Task: estimate the r²SCAN result for PuS2O9 [P-1].
Answer: net magnetic moment μ 0.0 μB/atom

Task: estimate the HSE06+D3 result for SnSb2Te4 [R-3m].
Answer: net magnetic moment μ 0.0 μB/atom

Q: What does vdW-DF-cx give for Fe2PtCo2NiGa2 [P-4m2]?
A: The net magnetic moment μ is 1.0 μB/atom.

Task: estimate the r2SCAN+rVV10 result for Cs2PuO2Cl4 (cesium plutonyl chloride) [C2/m, no. 12].
Answer: net magnetic moment μ 0.2 μB/atom